Si3N4 glass, thallium substitutional on silicon, avg. over sites | HSE (remark: this method failed its lab check in oxides; a learned potential made the glass; the carrier often lies away from the defect) | (0/−) acceptor level above the valence band: 0.71 eV | (0/−) acceptor level below the conduction band: 3.50 eV
α-BLi3O3, vacant boron site | r²SCAN with HSE06 band edges | (2+/+) double donor level above the valence band: 0.35 eV | (2+/+) double donor level below the conduction band: 6.92 eV | (+/0) donor level above the valence band: 2.12 eV | (+/0) donor level below the conduction band: 5.15 eV | (0/−) acceptor level above the valence band: 2.72 eV | (0/−) acceptor level below the conduction band: 4.55 eV
CuSe2Y (space group P2/m), copper self-interstitial | DD-RSH-CAM | (+/0) donor level above the valence band: 1.86 eV | (+/0) donor level below the conduction band: 0.02 eV
periclase (MgO), interstitial hydrogen atom next to a nitrogen substitutional on oxygen | HSE | (+/0) donor level above the valence band: 0.78 eV | (+/0) donor level below the conduction band: 5.76 eV | (0/2−) transition level above the valence band: 6.28 eV | (0/2−) transition level below the conduction band: 0.26 eV
BiGaIn2S6 (space group P21/m), gallium-on-indium antisite, on the 2e position, fractional coordinates 0.24, 0.25, 0.78 | HSE | (0/−) acceptor level above the valence band: 2.70 eV | (0/−) acceptor level below the conduction band: 0.02 eV
Ag2GaInSe2Te2 (space group C2), vacant tellurium site | r²SCAN+rVV10 with HSE06 band edges (remark: further charges may be stable) | (2+/0) transition level above the valence band: 0.27 eV | (2+/0) transition level below the conduction band: 0.88 eV
alpha-Al2O3 (space group R-3c), Mg on Al's site next to a vacancy of O | r²SCAN (remark: at or just beyond a band edge in HSE06) | (−/3−) transition level above the valence band: 7.65 eV
c-In2O3, tin substitutional on indium next to a carbon substitutional on oxygen | r²SCAN (remark: C_O–Sn_In(+5) may not be converged) | (5+/2+) transition level above the valence band: 1.28 eV
Cu2S2SiTe2Zn (space group C2), nitrogen substitutional on tellurium | HSE | (0/−) acceptor level above the valence band: 0.08 eV | (0/−) acceptor level below the conduction band: 1.70 eV
wolframite InNbO4, niobium-on-indium antisite | r²SCAN with HSE06 band edges | (2+/+) double donor level above the valence band: 3.68 eV | (+/0) donor level above the valence band: 4.08 eV
olivine-type GeMg2S4, antimony substitutional on germanium | HSE | (+/0) donor level above the valence band: 2.13 eV | (+/0) donor level below the conduction band: 1.36 eV | (0/−) acceptor level above the valence band: 2.32 eV | (0/−) acceptor level below the conduction band: 1.18 eV
chalcopyrite CuAlSe2 (space group I-42d), interstitial Al | HSE | (+/−) transition level above the valence band: 1.89 eV | (+/−) transition level below the conduction band: 0.39 eV